At the r²SCAN level, As3Pt4Sr2 [I-4m2] shows a 11 component of the elastic stiffness tensor in Voigt notation of 159 GPa, a 12 component of the elastic stiffness tensor in Voigt notation of 74.5 GPa, a 13 component of the elastic stiffness tensor in Voigt notation of 88.0 GPa, a 33 component of the elastic stiffness tensor in Voigt notation of 186 GPa, a 44 component of the elastic stiffness tensor in Voigt notation of 36.5 GPa and a 66 component of the elastic stiffness tensor in Voigt notation of 4.4 GPa. According to r²SCAN, OZr2 [Pnnm] has a 11 component of the elastic stiffness tensor in Voigt notation of 299 GPa, a 12 component of the elastic stiffness tensor in Voigt notation of 105 GPa, a 13 component of the elastic stiffness tensor in Voigt notation of 86.6 GPa, a 22 component of the elastic stiffness tensor in Voigt notation of 292 GPa, a 23 component of the elastic stiffness tensor in Voigt notation of 101 GPa and a 33 component of the elastic stiffness tensor in Voigt notation of 308 GPa. At the r2SCAN+rVV10 level, C4H16B2N2 [P-1] shows a 44 component of the elastic stiffness tensor in Voigt notation of 7.9 GPa, a 55 component of the elastic stiffness tensor in Voigt notation of 4.5 GPa, a 66 component of the elastic stiffness tensor in Voigt notation of 7.6 GPa, a 14 component of the elastic stiffness tensor in Voigt notation of 0.1 GPa, a 15 component of the elastic stiffness tensor in Voigt notation of 0.2 GPa and a 16 component of the elastic stiffness tensor in Voigt notation of -1.6 GPa. At the r²SCAN level, AlCrMn8Ta2 [Cm] shows a 11 component of the elastic stiffness tensor in Voigt notation of 201 GPa, a 12 component of the elastic stiffness tensor in Voigt notation of 10.4 GPa, a 13 component of the elastic stiffness tensor in Voigt notation of 36.1 GPa, a 22 component of the elastic stiffness tensor in Voigt notation of 198 GPa, a 23 component of the elastic stiffness tensor in Voigt notation of 17.3 GPa and a 33 component of the elastic stiffness tensor in Voigt notation of 232 GPa. At the r²SCAN level, Ge3LaOs [I4mm] shows a 11 component of the elastic stiffness tensor in Voigt notation of 202 GPa, a 12 component of the elastic stiffness tensor in Voigt notation of 52.5 GPa, a 13 component of the elastic stiffness tensor in Voigt notation of 72.2 GPa, a 33 component of the elastic stiffness tensor in Voigt notation of 173 GPa, a 44 component of the elastic stiffness tensor in Voigt notation of 48.6 GPa and a 66 component of the elastic stiffness tensor in Voigt notation of 55.9 GPa. According to r²SCAN, K3H5P4O14 [C2/c] has a 46 component of the elastic stiffness tensor in Voigt notation of -2.1 GPa. According to r2SCAN+rVV10, SeTe2Y6 [C2/m] has a 46 component of the elastic stiffness tensor in Voigt notation of -8.8 GPa. According to r²SCAN, P3Pd [Im-3] has a 11 component of the elastic stiffness tensor in Voigt notation of 202 GPa, a 12 component of the elastic stiffness tensor in Voigt notation of 71.7 GPa and a 44 component of the elastic stiffness tensor in Voigt notation of 54.2 GPa. At the r2SCAN+rVV10 level, BaCaMnTe3 [Cmcm] shows a 44 component of the elastic stiffness tensor in Voigt notation of 0.1 GPa, a 55 component of the elastic stiffness tensor in Voigt notation of 21.6 GPa and a 66 component of the elastic stiffness tensor in Voigt notation of 29.9 GPa. At the r2SCAN+rVV10 level, Te4VZr2 [C2/m] shows a 11 component of the elastic stiffness tensor in Voigt notation of 117 GPa, a 12 component of the elastic stiffness tensor in Voigt notation of 29.0 GPa, a 13 component of the elastic stiffness tensor in Voigt notation of 29.4 GPa, a 22 component of the elastic stiffness tensor in Voigt notation of 102 GPa, a 23 component of the elastic stiffness tensor in Voigt notation of 40.0 GPa and a 33 component of the elastic stiffness tensor in Voigt notation of 102 GPa. According to r²SCAN, Ba2Zn3Ga [Cm] has a 44 component of the elastic stiffness tensor in Voigt notation of 12.3 GPa, a 55 component of the elastic stiffness tensor in Voigt notation of 16.8 GPa, a 66 component of the elastic stiffness tensor in Voigt notation of 14.1 GPa, a 15 component of the elastic stiffness tensor in Voigt notation of -4.1 GPa, a 25 component of the elastic stiffness tensor in Voigt notation of 9.4 GPa and a 35 component of the elastic stiffness tensor in Voigt notation of -8.5 GPa. According to r²SCAN, CoRuP4 [P2/m] has a 46 component of the elastic stiffness tensor in Voigt notation of -9.9 GPa. At the r2SCAN+rVV10 level, ZnInGaTe3S [P1] shows a 45 component of the elastic stiffness tensor in Voigt notation of -0.8 GPa, a 46 component of the elastic stiffness tensor in Voigt notation of 1.0 GPa and a 56 component of the elastic stiffness tensor in Voigt notation of -0.8 GPa. At the r2SCAN+rVV10 level, C13H8Cu2N3O4 [Cc] shows a 44 component of the elastic stiffness tensor in Voigt notation of 26.5 GPa, a 55 component of the elastic stiffness tensor in Voigt notation of 9.9 GPa, a 66 component of the elastic stiffness tensor in Voigt notation of 10.3 GPa, a 15 component of the elastic stiffness tensor in Voigt notation of 7.4 GPa, a 25 component of the elastic stiffness tensor in Voigt notation of 17.5 GPa and a 35 component of the elastic stiffness tensor in Voigt notation of 11.8 GPa. According to r²SCAN, KO2Pb [P-1] has a 45 component of the elastic stiffness tensor in Voigt notation of 0.0 GPa, a 46 component of the elastic stiffness tensor in Voigt notation of -2.6 GPa and a 56 component of the elastic stiffness tensor in Voigt notation of 1.6 GPa. At the r²SCAN level, Ho2O4Sr [Pnma] shows a 44 component of the elastic stiffness tensor in Voigt notation of 76.4 GPa, a 55 component of the elastic stiffness tensor in Voigt notation of 64.8 GPa and a 66 component of the elastic stiffness tensor in Voigt notation of 63.4 GPa. At the r2SCAN+rVV10 level, Ba2CaAl2As4 [C2/m] shows a 11 component of the elastic stiffness tensor in Voigt notation of 80.8 GPa, a 12 component of the elastic stiffness tensor in Voigt notation of 21.8 GPa, a 13 component of the elastic stiffness tensor in Voigt notation of 24.7 GPa, a 22 component of the elastic stiffness tensor in Voigt notation of 105 GPa, a 23 component of the elastic stiffness tensor in Voigt notation of 29.1 GPa and a 33 component of the elastic stiffness tensor in Voigt notation of 94.7 GPa. At the r2SCAN+rVV10 level, C10H9ClN4S [P-1] shows a 24 component of the elastic stiffness tensor in Voigt notation of 3.9 GPa, a 25 component of the elastic stiffness tensor in Voigt notation of -0.9 GPa, a 26 component of the elastic stiffness tensor in Voigt notation of -0.5 GPa, a 34 component of the elastic stiffness tensor in Voigt notation of 7.6 GPa, a 35 component of the elastic stiffness tensor in Voigt notation of 5.2 GPa and a 36 component of the elastic stiffness tensor in Voigt notation of -0.3 GPa. According to r²SCAN, Pd5PtAs [P4/mmm] has a 11 component of the elastic stiffness tensor in Voigt notation of 233 GPa, a 12 component of the elastic stiffness tensor in Voigt notation of 161 GPa, a 13 component of the elastic stiffness tensor in Voigt notation of 148 GPa, a 33 component of the elastic stiffness tensor in Voigt notation of 244 GPa, a 44 component of the elastic stiffness tensor in Voigt notation of 61.6 GPa and a 66 component of the elastic stiffness tensor in Voigt notation of 82.0 GPa. According to r²SCAN, mu-Fe7Nb6 [R-3m] has a 11 component of the elastic stiffness tensor in Voigt notation of 316 GPa, a 12 component of the elastic stiffness tensor in Voigt notation of 116 GPa, a 13 component of the elastic stiffness tensor in Voigt notation of 101 GPa, a 33 component of the elastic stiffness tensor in Voigt notation of 307 GPa, a 44 component of the elastic stiffness tensor in Voigt notation of 76.1 GPa and a 14 component of the elastic stiffness tensor in Voigt notation of 5.2 GPa. According to r2SCAN+rVV10, NOSb2Sr6 [Fm-3m] has a 11 component of the elastic stiffness tensor in Voigt notation of 98.2 GPa, a 12 component of the elastic stiffness tensor in Voigt notation of 29.6 GPa and a 44 component of the elastic stiffness tensor in Voigt notation of 39.1 GPa. At the r²SCAN level, K2O8RbTbV2 [P-3m1] shows a 11 component of the elastic stiffness tensor in Voigt notation of 115 GPa, a 12 component of the elastic stiffness tensor in Voigt notation of 33.4 GPa, a 13 component of the elastic stiffness tensor in Voigt notation of 23.6 GPa, a 33 component of the elastic stiffness tensor in Voigt notation of 75.8 GPa, a 44 component of the elastic stiffness tensor in Voigt notation of 21.4 GPa and a 14 component of the elastic stiffness tensor in Voigt notation of -7.6 GPa. According to r²SCAN, Ca4HfN4 [P-1] has a 44 component of the elastic stiffness tensor in Voigt notation of 31.8 GPa, a 55 component of the elastic stiffness tensor in Voigt notation of 41.5 GPa, a 66 component of the elastic stiffness tensor in Voigt notation of 50.9 GPa, a 14 component of the elastic stiffness tensor in Voigt notation of -5.5 GPa, a 15 component of the elastic stiffness tensor in Voigt notation of -10.8 GPa and a 16 component of the elastic stiffness tensor in Voigt notation of -4.6 GPa. According to r2SCAN+U, F4NaTi [Pbcn] has a 44 component of the elastic stiffness tensor in Voigt notation of 18.6 GPa, a 55 component of the elastic stiffness tensor in Voigt notation of 31.2 GPa and a 66 component of the elastic stiffness tensor in Voigt notation of 52.2 GPa.